compound  symmetry  method  result
Pb2MnF11  Ibam  r2SCAN with spin–orbit coupling  orbital moments (spins along a, Mn) -0.032 μB
tetragonal Ti₂Fe₂Rh₂InGa  P4̄m2, No. 115  r2SCAN with spin–orbit coupling  orbital moments (spins along c, Fe) 0.050 μB; orbital moments (spins along a, Rh) 0.004 μB
cubic V₂MnCo₃Ga₂ intermetallic  Pn3̄m, No. 224  r2SCAN with spin–orbit coupling  orbital moments (spins along a, Mn) 0.018 μB; orbital moments (spins along a, Co) 0.026 μB
orthorhombic MnAu₂Zn₃ intermetallic  Cmmm, No. 65  r2SCAN with spin–orbit coupling  orbital moments (spins along c, Au) 0.022 μB
orthorhombic thallium copper oxide (TlCu₂O₂)  Imma, No. 74  r2SCAN with spin–orbit coupling  orbital moments (spins along [0 1 0.01], O) -0.002 μB; orbital moments (spins along a, O) -0.001 μB
monoclinic NaVSi₂O₆  C2/c, No. 15  r2SCAN with spin–orbit coupling  orbital moments (spins along b, V) -0.040 μB
orthorhombic Ti₆TaFe₅ intermetallic  Immm, No. 71  r2SCAN with spin–orbit coupling  orbital moments (spins along c, Ta) -0.042 μB; orbital moments (spins along a, Ta) -0.037 μB
orthorhombic Mn₃Fe intermetallic  Immm, No. 71  r2SCAN with spin–orbit coupling  orbital moments (spins along b, Fe) 0.028 μB
Nb2Co3Ir  P63/mmc  r2SCAN with spin–orbit coupling  orbital moments (spins along c, Co) 0.080 μB; orbital moments (spins along b, Co) 0.101 μB
monoclinic copper manganese sulfide (CuMnS₄)  P2₁/c, No. 14  r2SCAN with spin–orbit coupling  orbital moments (spins along b, Cu) 0.015 μB
orthorhombic copper nickel platinum sulfide (CuNiPtS₄)  Imma, No. 74  r2SCAN with spin–orbit coupling  orbital moments (spins along a, Cu) 0.004 μB; orbital moments (spins along a, Ni) 0.054 μB
orthorhombic SrFe₂In₃ intermetallic  Cmcm, No. 63  r2SCAN with spin–orbit coupling  orbital moments (spins along a, Fe) 0.066 μB
tetragonal Ru₂FeGa intermetallic  P4/mmm, No. 123  r2SCAN with spin–orbit coupling  orbital moments (spins along c, Ru) -0.017 μB; orbital moments (spins along c, Fe) 0.059 μB; orbital moments (spins along a, Ru) -0.004 μB
rhombohedral Ta₂CrCo₃ intermetallic  R3̄m, No. 166  r2SCAN with spin–orbit coupling  orbital moments (spins along c, Ta) -0.019 μB; orbital moments (spins along c, Cr) -0.038 μB; orbital moments (spins along c, Co) 0.113 μB; orbital moments (spins along a, Cr) -0.019 μB; orbital moments (spins along a, Co) 0.114 μB
cubic YMnRh₂ intermetallic  Fm3̄m, No. 225  r2SCAN with spin–orbit coupling  orbital moments (spins along a, Mn) 0.008 μB; orbital moments (spins along a, Rh) 0.021 μB
cubic Co₂VGa intermetallic  Fm3̄m, No. 225  r2SCAN with spin–orbit coupling  orbital moments (spins along a, Co) 0.023 μB; orbital moments (spins along a, V) -0.011 μB
TiMnRuIr  F-43m  r2SCAN with spin–orbit coupling  orbital moments (spins along [1 −1 1], Ti) 0.001 μB; orbital moments (spins along [1 −1 1], Ru) 0.004 μB
cubic CrMnFe₂ intermetallic  F4̄3m, No. 216  r2SCAN with spin–orbit coupling  orbital moments (spins along a, Cr) -0.017 μB; orbital moments (spins along a, Mn) 0.006 μB
C14 Ta₂Ni₃Si  -  r2SCAN with spin–orbit coupling  orbital moments (spins along c, Ta) -0.046 μB; orbital moments (spins along c, Ni) 0.045 μB; orbital moments (spins along a, Ta) -0.047 μB; orbital moments (spins along a, Ni) 0.046 μB
tetragonal manganese indium tungsten oxide (MnInWO₆)  P4₂nm, No. 102  r2SCAN with spin–orbit coupling  orbital moments (spins along c, Mn) -0.007 μB; orbital moments (spins along c, W) -0.010 μB; orbital moments (spins along a, W) -0.014 μB
orthorhombic CrRu₂Ir intermetallic  Pnma, No. 62  r2SCAN with spin–orbit coupling  orbital moments (spins along a, Cr) 0.032 μB; orbital moments (spins along a, Ir) -0.004 μB; orbital moments (spins along b, Cr) 0.030 μB
hexagonal CaCo₂Ga intermetallic  P6₃/mmc, No. 194  r2SCAN with spin–orbit coupling  orbital moments (spins along c, Co) 0.061 μB; orbital moments (spins along a, Co) 0.061 μB
orthorhombic hafnium iron phosphide (HfFeP)  Pnma, No. 62  r2SCAN with spin–orbit coupling  orbital moments (spins along b, Fe) 0.088 μB; orbital moments (spins along c, Fe) 0.080 μB
tetragonal TiV₂Pt₉ intermetallic  P4/mmm, No. 123  r2SCAN with spin–orbit coupling  orbital moments (spins along c, V) 0.022 μB; orbital moments (spins along a, V) 0.014 μB